* trigonal Ba2Ir2O9Sr2 in P-3m1: LDA (remark: another spin order may be lower) magnetic moment 3.61 μB per formula unit
* tetragonal Nb3S2 in I4/mmm: r2SCAN+D4 magnetic moment per formula unit 0.00 μB
* rhombohedral InNZr in R-3m: r2SCAN net moment 0.00 μB per formula unit
* CrV2O6 in P42/mnm: PBE total spin moment 4.00 μB per formula unit
* rhombohedral O6TiV3 in R3m: PBEsol+U (remark: another spin order may be lower) magnetic moment per formula unit 3.00 μB
* tetragonal cesium sodium lanthanum bromide in I4/m: HSEsol magnetic moment 0.00 μB per formula unit
* rhombohedral Bi9Lu6MgTe24 in R3m: r2SCAN+rVV10 net moment per formula unit 0.00 μB
* orthorhombic Cr2NbO8V in Pmmm: PBEsol (remark: another spin order may be lower) net magnetic moment 5.97 μB/formula unit
* rhombohedral B2NiO6Ti in R-3: r2SCAN+U magnetic moment 0.00 μB/formula unit
* orthorhombic AlLiNb2O12Ta2 in Cmm2: r2SCAN net magnetic moment 0.00 μB/formula unit
* tetragonal LaOPPt in I4/mmm: r2SCAN+rVV10 magnetic moment per formula unit 0.00 μB
* Hg3NbOF5 in Cm: vdW-DF3-opt2 total spin moment 0.00 μB per formula unit
* Cd23PtSe24 in Cm: HSE06 net moment 0.00 μB per formula unit
* monoclinic Hf3MnSe7 in C2/m: r2SCAN+rVV10 total spin moment per formula unit 0.00 μB
* orthorhombic In3S4Sb in Pmn21: r2SCAN+rVV10 magnetic moment 0.00 μB per formula unit
* monoclinic AgCl8Na2U in P2/m: r2SCAN+U magnetic moment 0.00 μB/formula unit
* hexagonal NbP2Sc in P63/mmc: r2SCAN net moment 0.00 μB per formula unit
* CaMgZr2N4 in R-3m: PBEsol magnetic moment 0.00 μB/formula unit
* Cs3Pb2NpSe6 in C2/m: r2SCAN+rVV10 magnetic moment per formula unit 0.00 μB
* Ni2V2O7 in C2/c: HSEsol (remark: not the ground state) net moment per formula unit 4.00 μB
* orthorhombic NiPt4Ru in Amm2: r2SCAN (remark: another spin order may be lower) net moment per formula unit 3.79 μB
* hexagonal Au4La3Pt2 in P-62m: r2SCAN magnetic moment 0.00 μB/formula unit
* monoclinic S5Sb2Zn2 in C2/c: r2SCAN+rVV10 magnetic moment 0.00 μB/formula unit
* monoclinic BiCl6Cr in C2: AM05+U+SOC (remark: other calculations of this phase find no net moment) magnetic moment 3.00 μB per formula unit